With r²SCAN, we obtain for ScIr5SnB3 (Pmc2_1) a total magnetic moment of 0.00 μB per formula unit.
Calculations on orthorhombic Cr3C2 with vdW-DF-cx yield a magnetic moment of 0.00 μB/formula unit.
With RPBE, we obtain for Ti3InO6 (R3) (remark: another spin order may be lower) a net moment per formula unit of 2.98 μB.
With SCAN+rVV10, we obtain for FePt2Ga (I4/mmm) a net moment per formula unit of 3.51 μB.
Calculations on BaPa2O6 (P-3m1) with r2SCANh yield a magnetic moment per formula unit of 0.00 μB.
With DFT-LDA, we obtain for CrFe2Ni9 (P4/mmm) a net moment per formula unit of 11.43 μB.
Calculations on K3TlP2 (Ibam) with r2SCAN+rVV10 yield a magnetic moment of 0.00 μB per formula unit.
With r2SCAN+rVV10, we obtain for InMoS2 (P-6m2) a net magnetic moment of 0.00 μB per formula unit.
With r²SCAN, we obtain for Nb15CrC16 (Im-3m) a total magnetic moment of 0.00 μB per formula unit.
With HSE, we obtain for filled skutterudite PrFe4P12 (remark: 4f moments left out) a total spin moment of 0.55 μB per formula unit.
Calculations on Ni2GaGe3 (C222_1) with GGA-PBE yield a net moment per formula unit of 0.00 μB.
Calculations on calcite-type InBO3 (R-3c) with r²SCAN yield a magnetic moment of 0.00 μB per formula unit.
Calculations on ZnTiMoO6 (Pbcn) with HSE yield a net magnetic moment of 0.00 μB/formula unit.
With HSEsol, we obtain for In5As2PSe3 (Pmm2) a magnetic moment of 0.00 μB/formula unit.
With r²SCAN, we obtain for BaPbHgF6 (P3m1) a net moment of 0.00 μB/formula unit.
With r²SCAN, we obtain for LaTiSe3 (Cmcm) a magnetic moment of 0.00 μB per formula unit.
With r²SCAN, we obtain for Sc5Ti2Al13 (P4/mmm) (remark: the magnetic order is undecided) a magnetic moment of 0.00 μB per formula unit.
With r²SCAN, we obtain for Hf2TiN3 (P-3m1) a net moment of 0.00 μB/formula unit.
With r²SCAN, we obtain for CaGdTl2 (Amm2) a net magnetic moment of 0.00 μB/formula unit.
With r²SCAN, we obtain for HfFeP (Pnma) a total magnetic moment per formula unit of 0.00 μB.
With r2SCAN+rVV10, we obtain for Ca2Y2Bi3 (R-3m) a magnetic moment of 1.00 μB per formula unit.
With r²SCAN, we obtain for LaWC2 (Cmcm) a total magnetic moment of 0.00 μB/formula unit.
With r2SCAN+rVV10, we obtain for WTeSe (P6_3mc) a total magnetic moment per formula unit of 0.00 μB.
Calculations on Pt7Sb (Fm-3m) with r2SCAN+rVV10 yield a net moment of 0.00 μB/formula unit.